Calculated properties

LaMgCoGa2 (space group P4/mmm) was studied in r2SCAN meta-GGA, where its energy above hull (E_hull) equals 147 meV per atom, its atomisation energy per atom equals 3.57 eV/atom, its density of states at the Fermi level equals 0.16 per eV per atom, its band value of the electronic specific heat coefficient equals 1.95 mJ/(mol K²) and its theoretical density equals 5.99 g/cc.
orthorhombic Ge2N2O (space group No. 36) was studied in r2SCAN meta-GGA, where its frequency of the lowest Γ-point optical mode (negative values denote imaginary frequencies) equals 141.8 cm⁻¹, its mean coefficient of linear thermal expansion at T = 300 K equals 3.748 10⁻⁶/K, its Gruneisen gamma at 300 K equals 0.469, its CP(T = 300 K) equals 83.80 J/(mol K) and its S at 298.15 K equals 80.90 J/(mol K).
tetragonal TiCuAl2 (space group No. 123) was studied in PET-OMAD-S (machine-learned potential), where its frequency of the lowest Γ-point optical mode (negative values denote imaginary frequencies) equals 150.9 cm⁻¹, its mean coefficient of linear thermal expansion at T = 300 K equals 14.05 10⁻⁶/K, its Gruneisen gamma at 300 K equals 1.850, its CP(T = 300 K) equals 91.92 J/(mol K) and its S at 298.15 K equals 106.36 J/(mol K).
orthorhombic RbLiCl2 (space group No. 63) was studied in r²SCAN+rVV10, where its phonon contribution to the entropy (T = 50 K) equals 24.0 J/(mol K), its phonon contribution to the entropy (T = 100 K) equals 60.4 J/(mol K), its phonon contribution to the entropy (T = 200 K) equals 113.2 J/(mol K), its phonon contribution to the entropy (T = 298 K) equals 148.8 J/(mol K), its phonon contribution to the entropy (T = 600 K) equals 215.6 J/(mol K) and its phonon contribution to the entropy (T = 1000 K) equals 266.0 J/(mol K).
Within r2SCAN meta-GGA, Co3Ni4 (space group I4/mmm) is found to have an energy above hull (E_hull) of 19 meV per atom, an atomisation energy per atom of 4.69 eV/atom, a density of states at the Fermi level of 0.88 per eV per atom, a band value of the electronic specific heat coefficient of 14.56 mJ/(mol K²) and a theoretical density of 9.22 g/cc.
rhombohedral La8PtAs3Te4 (space group No. 166) was studied in r²SCAN+rVV10, where its energy above hull (E_hull) equals 28 meV per atom, its atomisation energy per atom equals 5.48 eV/atom, its density of states at the Fermi level equals 0.39 per eV per atom, its band value of the electronic specific heat coefficient equals 14.7 mJ/(mol K²), its theoretical density equals 6.73 g/cc and its ΔEf with SOC equals -1.783 eV/atom.
Within r2SCAN meta-GGA, tetragonal ScFe2Si2 (space group No. 139) is found to have an energy above hull (E_hull) of 30 meV per atom, an atomisation energy per atom of 5.08 eV/atom, a density of states at the Fermi level of 0.35 per eV per atom, a band value of the electronic specific heat coefficient of 4.10 mJ/(mol K²) and a theoretical density of 4.92 g/cc.
monoclinic BiIrO4 (space group No. 15) was studied in r2SCAN meta-GGA, where its energy above hull (E_hull) equals 7 meV per atom, its atomisation energy per atom equals 4.50 eV/atom, its density of states at the Fermi level equals 0.28 per eV per atom, its band value of the electronic specific heat coefficient equals 3.96 mJ/(mol K²), its theoretical density equals 10.45 g/cc and its ΔEf with SOC equals -0.982 eV/atom.